DFT results

- hexagonal intermetallic Mg<sub>2</sub>AgAl<sub>3</sub> [P6<sub>3</sub>/mmc]: DFT-r2SCAN mean Bader basin volume V<sub>Bader</sub> of Mg 6.9 Å^3, mean Bader basin volume V<sub>Bader</sub> of Ag 32.0 Å^3, mean Bader basin volume V<sub>Bader</sub> of Al 20.8 Å^3